First-principles data

[r2SCAN] Mg3Cu2Zn9 [Immm]: g(EF) = 0.25 per eV per atom
[optB88-vdW] Fe3 Pd2 Pt1 [Cmmm, no. 65]: mean density of states in a window of roughly ±0.2 eV centred on EF = 0.641 states/eV per atom, spin polarization P close to the Fermi level = -52.08 %, largest local magnetic moment (spin contribution) = 2.866 μ_B